{"formula": "monoclinic TiZrHf2O8", "sg": "Pm", "xc": "DFT-PBEsol", "volume of the unit cell (12 atoms) [Å³]": 132.4}
{"formula": "tetragonal VBa2O4", "sg": "I4/mmm", "xc": "DFT-r2SCAN", "volume of the unit cell [Å³]": 212.4, "number of formula units Z": 2, "volume per atom [Å³]": 15.17}